Simulation summary

La11Fe4In9 (Cmmm) / DFT-PBE / calculated lowest unoccupied minus highest occupied band energy on the Brillouin-zone sampling grid (can exceed the band gap, 0 if smaller than 0.1 eV) 0.00 eV